Simulation summary

RhBr3 in C2/m / r²SCAN + SOC (remark: The undoped crystal's own electrons and holes change the coefficient by 10 μV/K or more up to 10¹⁸ per cm³ at 900 K, and the second set's often at heavier doping and lower temperature too. Those values hang on the gap, and on giving electrons and holes the same relaxation time. r2SCAN usually makes a gap too narrow. HSE06 gives these bands a gap of 2.49 eV) / undoped electrical conductivity over relaxation time at 900 K 0.0019 ×10¹⁸ per Ω m s
Zr₂NiP₂ in P6₃/mmc, #194 / HSE06 + SOC / σ_a/τ (undoped, 300 K) 140 ×10¹⁸ per Ω m s / σ_a/τ (undoped, 600 K) 140 ×10¹⁸ per Ω m s / σ_a/τ (undoped, 900 K) 150 ×10¹⁸ per Ω m s / intrinsic electrical conductivity in the c direction divided by the relaxation time at room temperature 130 ×10¹⁸ per Ω m s / intrinsic electrical conductivity in the c direction divided by the relaxation time at 600 K 130 ×10¹⁸ per Ω m s / intrinsic electrical conductivity in the c direction divided by the relaxation time at 900 K 140 ×10¹⁸ per Ω m s
ThGeS in I4/mmm, #139 / HSE06 + SOC / σ_a/τ (undoped, 300 K) 620 ×10¹⁸ per Ω m s / σ_a/τ (undoped, 600 K) 580 ×10¹⁸ per Ω m s / σ_a/τ (undoped, 900 K) 560 ×10¹⁸ per Ω m s / intrinsic electrical conductivity in the c direction divided by the relaxation time at room temperature 36 ×10¹⁸ per Ω m s / intrinsic electrical conductivity in the c direction divided by the relaxation time at 600 K 35 ×10¹⁸ per Ω m s / intrinsic electrical conductivity in the c direction divided by the relaxation time at 900 K 35 ×10¹⁸ per Ω m s
SrP₃ in C2/m, #12 / HSE06 + SOC / σ/τ (undoped, best-conducting axis, 600 K) 0.0016 ×10¹⁸ per Ω m s / σ/τ (undoped, best-conducting axis, 900 K) 0.063 ×10¹⁸ per Ω m s / σ/τ (no doping, second principal direction, T = 600 K) 0.00041 ×10¹⁸ per Ω m s / σ/τ (no doping, second principal direction, T = 900 K) 0.015 ×10¹⁸ per Ω m s / intrinsic conductivity per relaxation time σ/τ at 600 K along the least conductive axis 0.00027 ×10¹⁸ per Ω m s / intrinsic conductivity per relaxation time σ/τ at 900 K along the least conductive axis 0.013 ×10¹⁸ per Ω m s
bismuth oxysulfide (Bi₂O₂S) in Pnnm, #58 / HSE06 + SOC / σ_a/τ (undoped, 900 K) 0.0053 ×10¹⁸ per Ω m s / conductivity-to-relaxation-time ratio (undoped, b direction, 900 K) 0.0019 ×10¹⁸ per Ω m s / intrinsic electrical conductivity in the c direction divided by the relaxation time at 900 K 0.0055 ×10¹⁸ per Ω m s
3R-tungsten disulfide in R3m, #160 / r²SCAN + SOC (remark: The undoped crystal's own electrons and holes change the coefficient by 10 μV/K or more up to 10¹⁸ per cm³ at 900 K, and the second set's often at heavier doping and lower temperature too. Those values hang on the gap, and on giving electrons and holes the same relaxation time. r2SCAN usually makes a gap too narrow. HSE06 gives these bands a gap of 1.45 eV) / σ_a/τ (undoped, 600 K) 0.00024 ×10¹⁸ per Ω m s / σ_a/τ (undoped, 900 K) 0.014 ×10¹⁸ per Ω m s / intrinsic electrical conductivity in the c direction divided by the relaxation time at 600 K 0.00021 ×10¹⁸ per Ω m s / intrinsic electrical conductivity in the c direction divided by the relaxation time at 900 K 0.011 ×10¹⁸ per Ω m s
orthorhombic ruthenium diboride / r²SCAN + SOC (remark: The undoped crystal's own electrons and holes change the coefficient by 10 μV/K or more up to 10²¹ per cm³ at 300 K, up to 10²¹ at 600 K and up to 10²¹ at 900 K, and the second set's often at heavier doping and lower temperature too. Those values, of which some even have their sign reversed, hang on the overlap, and on giving electrons and holes the same relaxation time. r2SCAN can close a real gap. HSE06 gives these bands no gap) / undoped electrical conductivity over relaxation time at room temperature 270 ×10¹⁸ per Ω m s / undoped electrical conductivity over relaxation time at 600 K 270 ×10¹⁸ per Ω m s / undoped electrical conductivity over relaxation time at 900 K 270 ×10¹⁸ per Ω m s
C14 HfAl₂ / HSE06 + SOC / σ_a/τ (undoped, 300 K) 70 ×10¹⁸ per Ω m s / σ_a/τ (undoped, 600 K) 89 ×10¹⁸ per Ω m s / σ_a/τ (undoped, 900 K) 110 ×10¹⁸ per Ω m s / intrinsic electrical conductivity in the c direction divided by the relaxation time at room temperature 100 ×10¹⁸ per Ω m s / intrinsic electrical conductivity in the c direction divided by the relaxation time at 600 K 110 ×10¹⁸ per Ω m s / intrinsic electrical conductivity in the c direction divided by the relaxation time at 900 K 130 ×10¹⁸ per Ω m s
Sn₂Sb₂Te₅ in P3̄m1, #164 / r²SCAN + SOC (remark: The undoped crystal's own electrons and holes change the coefficient by 10 μV/K or more up to 10¹⁹ per cm³ at 300 K, up to 10²⁰ at 600 K and up to 10²⁰ at 900 K, and the second set's often at heavier doping and lower temperature too. Those values hang on the overlap, and on giving electrons and holes the same relaxation time. r2SCAN can close a real gap) / undoped electrical conductivity over relaxation time at room temperature 7.2 ×10¹⁸ per Ω m s / undoped electrical conductivity over relaxation time at 600 K 14 ×10¹⁸ per Ω m s / undoped electrical conductivity over relaxation time at 900 K 22 ×10¹⁸ per Ω m s
tungsten ditelluride (WTe₂) in R3m, #160 / HSE06 + SOC / σ_a/τ (undoped, 600 K) 0.0012 ×10¹⁸ per Ω m s / σ_a/τ (undoped, 900 K) 0.049 ×10¹⁸ per Ω m s / intrinsic electrical conductivity in the c direction divided by the relaxation time at 600 K 0.00034 ×10¹⁸ per Ω m s / intrinsic electrical conductivity in the c direction divided by the relaxation time at 900 K 0.013 ×10¹⁸ per Ω m s
Ag₂CdSiTe₂Se₂ in Fmm2, #42 / r²SCAN + SOC (remark: The undoped crystal's own electrons and holes change the coefficient by 10 μV/K or more up to 10¹⁸ per cm³ at 600 K and up to 10¹⁹ at 900 K, and the second set's often at heavier doping and lower temperature too. Those values, of which some even have their sign reversed, hang on the gap, and on giving electrons and holes the same relaxation time. r2SCAN usually makes a gap too narrow. HSE06 gives these bands a gap of 0.91 eV) / σ_a/τ (undoped, 300 K) 0.00031 ×10¹⁸ per Ω m s / σ_a/τ (undoped, 600 K) 0.072 ×10¹⁸ per Ω m s / σ_a/τ (undoped, 900 K) 0.57 ×10¹⁸ per Ω m s / conductivity-to-relaxation-time ratio (undoped, b direction, 300 K) 0.00023 ×10¹⁸ per Ω m s / conductivity-to-relaxation-time ratio (undoped, b direction, 600 K) 0.050 ×10¹⁸ per Ω m s / conductivity-to-relaxation-time ratio (undoped, b direction, 900 K) 0.37 ×10¹⁸ per Ω m s
Ca₄GeP₄ in P4₂/nmc, #137 / HSE06 + SOC / undoped electrical conductivity over relaxation time at 600 K 0.0024 ×10¹⁸ per Ω m s / undoped electrical conductivity over relaxation time at 900 K 0.058 ×10¹⁸ per Ω m s
PrPt3B in P4mm / DFT-HSE06 / σ_a/τ (undoped, 300 K) 330 ×10¹⁸ per Ω m s / σ_a/τ (undoped, 600 K) 330 ×10¹⁸ per Ω m s / σ_a/τ (undoped, 900 K) 330 ×10¹⁸ per Ω m s / intrinsic electrical conductivity in the c direction divided by the relaxation time at room temperature 360 ×10¹⁸ per Ω m s / intrinsic electrical conductivity in the c direction divided by the relaxation time at 600 K 360 ×10¹⁸ per Ω m s / intrinsic electrical conductivity in the c direction divided by the relaxation time at 900 K 360 ×10¹⁸ per Ω m s
Ge₃Se₂S in C2/m, #12 / r²SCAN + SOC (remark: The undoped crystal's own electrons and holes change the coefficient by 10 μV/K or more up to 10¹⁸ per cm³ at 300 K, up to 10¹⁹ at 600 K and up to 10¹⁹ at 900 K, and the second set's often at heavier doping and lower temperature too. Those values hang on the overlap, and on giving electrons and holes the same relaxation time. r2SCAN can close a real gap. HSE06 gives these bands a gap of 0.15 eV) / σ/τ (undoped, best-conducting axis, 300 K) 0.87 ×10¹⁸ per Ω m s / σ/τ (undoped, best-conducting axis, 600 K) 3.1 ×10¹⁸ per Ω m s / σ/τ (undoped, best-conducting axis, 900 K) 7.0 ×10¹⁸ per Ω m s / σ/τ (no doping, second principal direction, T = 300 K) 0.86 ×10¹⁸ per Ω m s / σ/τ (no doping, second principal direction, T = 600 K) 3.1 ×10¹⁸ per Ω m s / σ/τ (no doping, second principal direction, T = 900 K) 6.8 ×10¹⁸ per Ω m s
Lu2Ta2O7 in Fd-3m / r²SCAN + SOC (remark: The undoped crystal's own electrons and holes change the coefficient by 10 μV/K or more up to 10²⁰ per cm³ at 300 K, up to 10²¹ at 600 K and up to 10²¹ at 900 K, and the second set's often at heavier doping and lower temperature too. Those values hang on the overlap, and on giving electrons and holes the same relaxation time. r2SCAN can close a real gap. HSE06 gives these bands no gap) / undoped electrical conductivity over relaxation time at room temperature 20 ×10¹⁸ per Ω m s / undoped electrical conductivity over relaxation time at 600 K 22 ×10¹⁸ per Ω m s / undoped electrical conductivity over relaxation time at 900 K 25 ×10¹⁸ per Ω m s
ScSbTe₃ in Pnma, #62 / r²SCAN + SOC (remark: The undoped crystal's own electrons and holes change the coefficient by 10 μV/K or more up to 10¹⁸ per cm³ at 600 K and up to 10¹⁹ at 900 K, and the second set's often at heavier doping and lower temperature too. Those values hang on the gap, and on giving electrons and holes the same relaxation time. r2SCAN usually makes a gap too narrow. HSE06 gives these bands a gap of 0.95 eV) / undoped electrical conductivity over relaxation time at 600 K 0.0069 ×10¹⁸ per Ω m s / undoped electrical conductivity over relaxation time at 900 K 0.11 ×10¹⁸ per Ω m s